[RPBE] orthorhombic YCoAl2 (Cmcm), compare: mixture: bandgap computed using the RPBE functional = 0.00 eV